First-principles data

At the the study of a defect (r2SCAN, against HSE06's band edges) level, the Ni_Cu defect in Cu₆Zn₃Sn₃Se₄S₈ (Cm, #8) shows a defect formation energy at mid-gap under the most favorable growth conditions of 0.50 eV.
According to the study of a defect (r2SCAN+rVV10, against HSE06's band edges), Cu on Sb's site in BiSb7Te12 (C2/m) has a defect formation energy at mid-gap under the most favorable growth conditions of -0.14 eV.